Calculated properties

Formula & Space group & Method & Remark & Result \\
\hline
cubic K$_{4}$Pa$_{3}$UO$_{12}$ & Im$\bar{3}$m & r2SCAN & - & mean electron mass 14.00 electron masses \\
rhombohedral Sr$_{2}$Cu$_{2}$Al & R$\bar{3}$m & r2SCAN+rVV10 & elastically unstable & elastic constant (C11) 91.3 GPa; elastic constant (C12) 25.6 GPa; elastic constant (C13) 0.7 GPa; elastic constant (C33) 48.1 GPa; elastic constant (C44) -18.5 GPa; elastic constant (C14) 1.7 GPa \\